Simulation summary

RhFe₂Cr (space group I4̄m2, no. 119) by r²SCAN => energy above hull 110 meV/atom, cohesive energy 4.60 eV/atom, states at Fermi level 0.60 per eV per atom, unenhanced Sommerfeld coefficient 5.64 mJ/(mol K²), density 8.53 g/cm³
Ru₄TiSi₃ (space group Pmmm, no. 47) by r²SCAN => energy above hull 62 meV/atom, cohesive energy 6.24 eV/atom, states at Fermi level 0.15 per eV per atom, unenhanced Sommerfeld coefficient 2.72 mJ/(mol K²), density 8.69 g/cm³
RhSrGe₃ (space group I4mm, no. 107), at 5 GPa by PBEsol+DMFT => electronic heat capacity coefficient γ 3.865 mJ/(mol K²)
Cu₆CaO₈ (space group Fm3̄m, no. 225) by r²SCAN => vibrational entropy (50 K) 14 J/(mol K), vibrational entropy (100 K) 58 J/(mol K), vibrational entropy (200 K) 174 J/(mol K), vibrational entropy (298 K) 278 J/(mol K), vibrational entropy (600 K) 506 J/(mol K), vibrational entropy (1000 K) 688 J/(mol K)
Ni₃Mg₂Si (space group R3̄m, no. 166) by r²SCAN => energy above hull 0.0 meV/atom, cohesive energy 4.12 eV/atom, states at Fermi level 0.37 per eV per atom, unenhanced Sommerfeld coefficient 5.22 mJ/(mol K²), density 5.41 g/cm³
Al₄GaCo₅ (space group P4/mmm, no. 123) by r²SCAN => isochoric heat capacity (50 K) 19 J/(mol K), isochoric heat capacity (100 K) 93 J/(mol K), isochoric heat capacity (200 K) 184 J/(mol K), isochoric heat capacity (298 K) 216 J/(mol K), isochoric heat capacity (600 K) 240 J/(mol K), isochoric heat capacity (1000 K) 246 J/(mol K)
double perovskite barium manganese tungstate (Ba2MnWO6) by harmonic phonons (r2SCAN+U, with PBEsol+U's Born charges) => ratio of the lowest phonon gap's upper edge to its lower (1 if there is no gap) by r2SCAN+U 1.04, zero-point energy by r2SCAN+U 54.5 meV per atom, vibrational entropy at 298 K by r2SCAN+U 250 J/(mol K), harmonic heat capacity at 298 K by r2SCAN+U 205 J/(mol K), frequency of the octahedra's tilt (negative if imaginary) by r2SCAN+U 88 cm⁻¹
PtMn₃ (space group Pm3̄m, no. 221) by PBEsol+DMFT (remark: not the ground state) => electronic heat capacity coefficient γ 60.48 mJ/(mol K²)
Sc2NbRu5Si2 (space group P4/mbm) by r²SCAN => energy above hull 0.0 meV/atom, cohesive energy 6.26 eV/atom, states at Fermi level 0.39 per eV per atom, unenhanced Sommerfeld coefficient 9.3 mJ/(mol K²), density 8.10 g/cm³
Cu₂GdLiP₂ (space group P3̄m1, no. 164) by r²SCAN => energy above hull 0.0 meV/atom, cohesive energy 4.26 eV/atom, states at Fermi level 0.05 per eV per atom, unenhanced Sommerfeld coefficient 0.66 mJ/(mol K²), density 6.46 g/cm³
In₂BaSb₂ (space group P6₃/mmc, no. 194) by r2SCAN+rVV10 => energy above hull 0.0 meV/atom, cohesive energy 3.28 eV/atom, states at Fermi level 0.002 per eV per atom, unenhanced Sommerfeld coefficient 0.020 mJ/(mol K²), density 5.74 g/cm³, formation energy with spin-orbit coupling -0.661 eV/atom
CoWZrSi₂ (space group I4̄m2, no. 119), -1.5% biaxial strain in the (110) plane by PBEsol+DMFT => electronic heat capacity coefficient γ 21.355 mJ/(mol K²)
thallium antimony telluride (TlSbTe2) (space group R3̄m, no. 166) by r2SCAN+rVV10 => isochoric heat capacity (50 K) 69.2 J/(mol K), isochoric heat capacity (100 K) 90.0 J/(mol K), isochoric heat capacity (200 K) 97.2 J/(mol K), isochoric heat capacity (298 K) 98.4 J/(mol K), isochoric heat capacity (600 K) 99.6 J/(mol K), isochoric heat capacity (1000 K) 99.6 J/(mol K)
Al₁₁MnCa (space group C2/m, no. 12) by r²SCAN => energy above hull 21 meV/atom, cohesive energy 3.58 eV/atom, states at Fermi level 0.40 per eV per atom, unenhanced Sommerfeld coefficient 12.2 mJ/(mol K²), density 2.95 g/cm³
InScTe₂ (space group R3̄m, no. 166) by GGA-PBEsol => lowest optical phonon at the zone centre (negative if imaginary) 60.26 cm⁻¹, mean linear thermal expansion coefficient at 300 K 19.77 10⁻⁶/K, thermal expansion coefficient across the c axis at 300 K 15.09 10⁻⁶/K, thermal expansion coefficient along the c axis at 300 K 29.12 10⁻⁶/K, mean Grüneisen parameter at 300 K 1.607, heat capacity at constant pressure at 300 K 100.36 J/(mol K)
Al₂GeO₆H₂ (space group C2/c, no. 15) by r²SCAN => vibrational entropy (50 K) 3 J/(mol K), vibrational entropy (100 K) 19 J/(mol K), vibrational entropy (200 K) 72 J/(mol K), vibrational entropy (298 K) 128 J/(mol K), vibrational entropy (600 K) 266 J/(mol K), vibrational entropy (1000 K) 388 J/(mol K)
Ti₂Zr₃Sb₃ (space group P6₃/mcm, no. 193) by r²SCAN => energy above hull 35 meV/atom, cohesive energy 4.97 eV/atom, states at Fermi level 0.94 per eV per atom, unenhanced Sommerfeld coefficient 17.76 mJ/(mol K²), density 7.33 g/cm³, formation energy with spin-orbit coupling -0.715 eV/atom
Ni8In (space group I4/mmm) by PBEsol+DMFT => electronic heat capacity coefficient γ 103.68 mJ/(mol K²)
Cd₃PdY₁₀ (space group P6₃/mmc, no. 194) by r²SCAN => energy above hull 0.0 meV/atom, cohesive energy 3.79 eV/atom, states at Fermi level 0.53 per eV per atom, unenhanced Sommerfeld coefficient 17.4 mJ/(mol K²), density 5.49 g/cm³
dicobalt boride (Co2B) (space group I4/mcm, no. 140) by r²SCAN => heat capacity at constant pressure at 300 K 63.6 J/(mol K), specific heat at 300 K 0.495 J/(g K), electrons part of heat capacity 1.2 J/(mol K) [measured: heat capacity 58.98 J/(mol K) (298 K)]
CdBeSeTe (space group I2₁2₁2₁, no. 24) by PET-OMAD-S (machine-learned potential) => lowest optical phonon at the zone centre (negative if imaginary) 51.74 cm⁻¹, mean linear thermal expansion coefficient at 300 K 8.458 10⁻⁶/K, mean Grüneisen parameter at 300 K 0.905, heat capacity at constant pressure at 300 K 90.40 J/(mol K), entropy at 298.15 K 139.36 J/(mol K)
Pt₂RuMg₈ (space group Immm, no. 71) by r²SCAN => energy above hull 58 meV/atom, cohesive energy 3.27 eV/atom, states at Fermi level 0.41 per eV per atom, unenhanced Sommerfeld coefficient 10.6 mJ/(mol K²), density 5.81 g/cm³, formation energy with spin-orbit coupling -0.410 eV/atom
Os₂YSi₂ (space group I4/mmm, no. 139) by r²SCAN => isochoric heat capacity (50 K) 28.5 J/(mol K), isochoric heat capacity (100 K) 63.0 J/(mol K), isochoric heat capacity (200 K) 97.0 J/(mol K), isochoric heat capacity (298 K) 110.0 J/(mol K), isochoric heat capacity (600 K) 120.5 J/(mol K), isochoric heat capacity (1000 K) 123.0 J/(mol K)
AlZn₁₁Zr (space group C2/m, no. 12) by r²SCAN => energy above hull 20 meV/atom, cohesive energy 2.09 eV/atom, states at Fermi level 0.24 per eV per atom, unenhanced Sommerfeld coefficient 7.3 mJ/(mol K²), density 7.26 g/cm³